Formula	Space group	Theory	Remark	Net moment per formula unit [μB]
TiCr2 intermetallic	Fd-3m, No. 227	r²SCAN	-	0.00
Cu2MnSiS3Te	Cm	r²SCAN	not the ground state	5.00
HfBiBaKO6	F-43m, No. 216	r²SCAN	-	0.00
TiCo3 intermetallic	I4/mmm, No. 139	MGGAC	doubtful	3.29